We ran Boltzmann equation in r2SCAN+rVV10 on Cs2DyAg3Te4 [Pnma] (temperature: 300) and found that its mean width of the phonons, as a share of their frequency, in r2SCAN with dispersion forces at 300 K is 19.6 %.